Li₂LuBiTe₄ (P2/m) was studied in DFT (PBEsol), where its εs equals 37.
AuAlSe₂ (R3̄m) was studied in r2SCAN meta-GGA, where its εs equals 11.
Within r2SCAN+D3(BJ), N₂H₈AtCl (F4̄3m) (at 6 GPa) is found to have an εs of 6.